Calculated properties

With rev-vdW-DF2, we obtain for S3SeTa8 (I4mm) a volume of the conventional unit cell of 420.2 Å³ and a number of formula units Z of 2.